Compound; Space group; Case; Functional; Result
Hf2NbSb; P4/mmm; -; HSE06 hybrid DFT; "DOS within ~0.2 eV of E_F 0.438 states/eV per atom; mean carrier speed at the Fermi energy 5.940 10⁵ m/s"
K2Sr3Mn2(P2O7)3; P21, No. 4; -; r2SCAN+U; "m_e* at 11° from c 0.57 mₑ; m_e* perpendicular to that axis 0.56 mₑ"
MoCrCo; Imma, No. 74; -; r2SCAN meta-GGA; "width of the photon-energy range with hyperbolic dispersion 0.00 eV; average interband contribution to Im(ε) in the 800–2500 nm range 65"
WN; Cm, No. 8; -; PBEsol with spin–orbit coupling; "electron–phonon mass-enhancement parameter λ 0.14; partial λ of the lowest three phonon branches relative to λ_tot 42 %; superconducting T_c 0.00 K; T_c^aniso 0.00 K; renormalized Sommerfeld coefficient γ_0(1 + λ_ep) 0.61 mJ/(K² mol of formula units); total DOS at the Fermi level (both spins) 0.11 per eV per atom"
cubic Hf3N4; I-43d; S on N's site, in equilibrium with the phases into which the crystal would decompose; r2SCAN with HSE06 band edges; formation energy ΔE_f with the Fermi level at the center of the bandgap 3.65 eV
Li2Tl2STe3; C2, No. 5; -; DD-r2SCANH+SOC; theoretical lowest direct band-gap energy E_dir 1.379 eV
CaHg2Cd2O4(OH)Cl; P63mc, No. 186; -; HSE06+D3; theoretical bandgap 2.36 eV
Li2NiCl4; Cmmm; -; r2SCAN+U; "antiferromagnetic ordering temperature 13 K; magnetic ordering temperature in the mean-field approximation 27 K; Θ_CW 13 K; spin-wave bandwidth 15 meV; highest magnon speed 1.5 km s⁻¹; magnon velocity (minimum) 0.74 km s⁻¹"
Co3NiFe4; Im-3m, No. 229; -; HSE06 hybrid DFT; "DOS within ~0.2 eV of E_F 0.260 states/eV per atom; spin polarization near the Fermi level -31.02 %; largest local magnetic moment (spin contribution) 3.484 Bohr magnetons"
Mn2Au; I4/mmm, No. 139; -; DFT (PBEsol); "electronic mean free path λ at T = 300 K weighted by contribution to the current 10 nm; abs((j_↑ − j_↓)/(j_↑ + j_↓)) 0.0 %"
MoPd4Pt4; I4/mmm, No. 139; -; r2SCAN meta-GGA; "ħω_p (intraband, unscreened) 4.52 eV; smallest principal Drude plasma energy ħω_p 4.23 eV; −Re(ε)/Im(ε) at a wavelength of 633 nm 0.59; opaque-surface solar absorptance α_sol 26 %; T_lum (film thickness 10 nm) 11 %; width of the photon-energy range with hyperbolic dispersion 0.00 eV"
Mg2Ti3O8; C2/m, No. 12; -; r2SCANh; static dielectric constant ε_0 36.2
LuCuO2; P63/mmc, No. 194; -; r2SCAN+D3(BJ); static dielectric constant ε_0 10.3
BaSrZr2O6; I-42m, No. 121; -; DFT (PBEsol); "lowest Γ-point phonon frequency excluding acoustic modes (imaginary reported as negative) -57.43 cm^-1; ⟨ε_∞⟩ 4.819; orientationally averaged refractive index in the long-wavelength limit 2.195; linear birefringence (e-ray index minus o-ray index) 0.028"
HfNbC; R3m; -; r2SCAN meta-GGA; ΔE_f -0.65 eV atom⁻¹
Gd2Zn(SO4)2(TeO3)2; P-1, No. 2; neutral V(Gd) center, Gd-rich; r2SCAN meta-GGA; variation of the total magnetic moment -8 Bohr magnetons